gamma-CuCl | LDA | highest phonon frequency at q = 0 for the cell used in the calculation: 271.8 cm-1
rhombohedral Zr₃N₄ [R3̄m, No. 166] | r²SCAN | mn* parallel to the (001) plane: 0.78 m₀ | electron m* (∥ c): 0.91 m₀
tetragonal Ti₂Pt₂InSb [I4̄2d, No. 122], 600 K | r²SCAN | phonon frequency at which cumulative κ_lat reaches 50% of the total: 48 cm-1 | phonon frequency at which cumulative κ_lat reaches 90% of the total: 100 cm-1
orthorhombic FrCeCuS₃ [Cmcm, No. 63] | r2SCAN+rVV10 | computed energy band gap: 0.84 eV
orthorhombic PbSO₄ [Pnma, No. 62], p-type carriers | r2SCAN + spin-orbit coupling | (S²σ/τ)_max at T = 300 K: 20 ×10¹⁰ W/(m K² s) | (S²σ/τ)_max at T = 600 K: 32 ×10¹⁰ W/(m K² s) | (S²σ/τ)_max at T = 900 K: 36 ×10¹⁰ W/(m K² s)
cubic Ca₄Po₃Te [Pm3̄m, No. 221], (001) plane strained biaxially by +3.6% | GGA-PBEsol | lowest zone-center optical phonon frequency (negative if imaginary): 37.76 cm-1 | average ε∞: 7.506 | direction-averaged n(0): 2.740
matlockite-type SrClF [P4/nmm] | r²SCAN | rms vibrational amplitude of strontium along a single axis at T = 298 K: 0.092 Å | rms vibrational amplitude of chlorine along a single axis at T = 298 K: 0.111 Å | rms vibrational amplitude of fluorine along a single axis at T = 298 K: 0.102 Å
Na2MgZrS4 [P2/m] | HSE06 | computed energy band gap: 1.98 eV
tetragonal ordered CdSe₀.₅Te₀.₅ [I4̄2d, No. 122] | vdW-DF-cx (remark: doubtful: it includes the strain energy of another functional's geometry) | formation energy per atom: -0.43 eV/atom
monoclinic K₂Na₂Gd₄Nb₂O₁₃ [C2/c, No. 15] | r²SCAN | Weiss constant θ: -12 K
P4/nmm Ba2OTe(001) on Immm RbO(011) | r2SCAN+rVV10 | work of separation: 0.207 J/m² | shortest nearest-neighbour distance across the interface: 3.62 Å | interface dipole: 0.539 eV
orthorhombic Sc₂Zn₃Ga [Pmm2, No. 25] | r²SCAN | avg. Bader vol. (Sc): 12.0 Å³ | avg. Bader vol. (Zn): 19.2 Å³ | avg. Bader vol. (Ga): 21.4 Å³
cubic UAgCu₄ [F4̄3m, No. 216] | r²SCAN (remark: not the ground state) | density of electronic states g(E) within roughly 0.2 eV on either side of the Fermi level: 1.344 states/eV per atom | spin polarisation of the electronic states near the Fermi level: 60.64 % | maximum atom-resolved spin moment: 2.107 μ_B
trigonal Nb₃V₄Sn₂ [P3̄m1, No. 164] | HSE06 | density of electronic states g(E) within roughly 0.2 eV on either side of the Fermi level: 0.806 states/eV per atom
Mg2VN3 [Cmc21], C on N's site, site 4a at 0 0.36 0.13 | HSE06 | transition level ε(3+/2+) measured from the VBM: 0.80 eV | transition level ε(3+/2+) measured down from the CBM: 2.26 eV | transition level ε(0/-) measured from the VBM: 1.31 eV | transition level ε(0/-) measured down from the CBM: 1.75 eV
tetragonal Sn₃Bi [P4/mmm, No. 123] | r2SCAN+rVV10 | interband ε2 at 0.5 eV: 129 | interband ε2 at 0.75 eV: 100 | interband ε2 at 1 eV: 62 | interband ε2 at 1.25 eV: 33 | interband ε2 at 1.5 eV: 19 | interband ε2 at 2 eV: 8.4